Simulation summary

Compound, Functional, Remark, φBn [eV], φBp [eV]
monoclinic V2O5(001) covered by orthorhombic Ni3B(001), r²SCAN+rVV10 with HSE06 band edges, this method failed a lab check: a barrier's change between two metals on one substrate, 0.32, 2.51